compound  symmetry  functional  remark  result
AgHf₂  I4/mmm, tetragonal  PBEsol  -  unit cell volume 119.0 Å³; number of atoms in the cell 6; volume per atom 19.83 Å³
PtFe  P-6m2, hexagonal  rVV10  -  unit-cell volume 28.96 Å³; number of atoms in the cell 2; volume per atom 14.48 Å³
ReMoPAs3  Cm  r2SCAN  -  cell volume V 194.4 Å³; number of formula units Z 2; volume per atom 16.20 Å³
NiCu  R-3m  r2SCAN  -  cell volume V (hexagonal axes, 12 atoms) 131.3 Å³
CoTe₅  P2/m, monoclinic  HISS  doubtful: it relaxed to a cell whose proportions differ from the given one's by over 8%  conventional cell volume (Z = 1) 176.9 Å³; volume per atom 29.48 Å³
Zn3SbTe2  Imm2  r2SCAN+rVV10  -  unit cell volume 333.0 Å³; number of atoms in the cell 12
Ga₂InN₃  P6₃mc, hexagonal  SevenNet-l3i5 (machine-learned potential)  -  volume of the conventional unit cell (Z = 2) 157.9 Å³
GaAl₂P₂As  P3m1, trigonal  PBEsol  -  cell volume 126.8 Å³; number of atoms in the cell 6
NiAl₂  P-3m1, trigonal  PET-OMat-S (machine-learned potential)  -  volume of the unit cell (Z = 1) 41.41 Å³
Pd₅NiSi₃  Amm2, orthorhombic  PBEsol  -  cell volume 242.2 Å³; number of formula units Z 2
InAgI₂  I4/mcm, tetragonal  PBEsol  -  cell volume 500.5 Å³; number of formula units Z 4; volume per atom 31.28 Å³
Ag₃Li₃SbAs  P3m1, trigonal  PBEsol  -  unit-cell volume (Z = 1) 147.0 Å³
Mg₂K₃F₇  I4/mmm, tetragonal  r2SCAN+D3(BJ)-ATM  -  unit cell volume (24 atoms) 328.5 Å³; volume per atom 13.69 Å³
HfMnO₄  P2/c, monoclinic  r2SCAN+U  -  unit cell volume (12 atoms) 123.1 Å³
Mo₂SSe₂Te  Cm, monoclinic  PBE+D3(BJ)  -  unit cell volume (24 atoms) 483.1 Å³; volume per atom 20.13 Å³
Pt2CuGa  P4/mmm  r2SCAN  -  cell volume (Z = 1) 55.84 Å³